Compound & Space group & Method & Mean distance from the Ga site to its 3 nearest neighbours [Å] \\
\hline
Sr$_2$CoGa$_2$O$_6$ & No. 12 & r²SCAN & 1.782 \\